[r2SCAN meta-GGA] Pd8Zn2S (space group Immm): energy above the convex hull = 51 meV/atom, cohesive energy (E_coh) = 3.83 eV per atom, density of states at the Fermi level = 0.37 per eV per atom, bare electronic specific heat coefficient γ = 9.7 mJ/(mol K²), crystallographic density Dx = 10.31 g/cc